When the interface of AlAs₀.₂₅Sb₀.₇₅ with Al₀.₁₂₅Ga₀.₈₇₅Sb on a (001) AlAs₀.₂₅Sb₀.₇₅ substrate is calculated with HSE06 with spin–orbit coupling, the electron barrier from the first layer into the second is -0.126 eV, the hole barrier from the first layer into the second is -0.586 eV, the calculated first layer's gap is 1.473 eV and the calculated second layer's gap is 0.761 eV.

We ran r²SCAN on Fe₄Ta₃Ti [P4/mmm, #123] and found that its interband ε2 (0.5 eV) is 40, its interband ε2 (0.75 eV) is 21, its interband ε2 (1 eV) is 23, its interband ε2 (1.25 eV) is 26, its interband ε2 (1.5 eV) is 26 and its interband ε2 (2 eV) is 25.